VBr4 [P-43m, #215] | r2SCAN+U | unit cell volume (5 atoms): 191.5 Å³ | volume per atom: 38.30 Å³
Al3Cu2CoCa3Sr3 [Cm, #8] | SG4 | volume of the conventional unit cell: 717.1 Å³ | number of formula units Z: 2 | volume per atom: 29.88 Å³
Pt3PdSe8 [R-3, #148] | PET-OMat-S (machine-learned potential) | volume of the conventional unit cell (hexagonal axes, 36 atoms): 732.7 Å³
PaLiNaI6 [P-31c, #163] | r2SCAN+rVV10 | unit cell volume (18 atoms): 694.6 Å³
Hf4CN [Cmmm, #65] | TM | cell volume: 187.1 Å³ | number of atoms in the cell: 12 | volume per atom: 15.59 Å³
WYN3 [C2/c, #15] | r2SCAN meta-GGA | conventional cell volume: 608.0 Å³ | number of atoms in the cell: 40
CeNdH2Br4 [P-6m2] | r2SCAN+rVV10 | unit cell volume: 194.2 Å³ | number of atoms in the cell: 8 | volume per atom: 24.28 Å³
Ge2TeS [P21/m, #11] | r2SCAN+rVV10 | unit cell volume: 198.6 Å³ | number of atoms in the cell: 8 | volume per atom: 24.82 Å³
AlSrSiN3 [P21, #4] | r2SCAN meta-GGA | cell volume (12 atoms): 146.6 Å³ | volume per atom: 12.22 Å³
MoO3 [R-3] | r2SCAN+U | unit cell volume (hexagonal axes, Z = 24): 1295 Å³
BeCu2GeS4 [Aem2] | SevenNet-0 (machine-learned potential) | unit-cell volume: 563.0 Å³ | number of atoms in the cell: 32
ZrHfN2 [P4/mmm, #123] | SCAN | cell volume: 46.72 Å³ | number of formula units Z: 1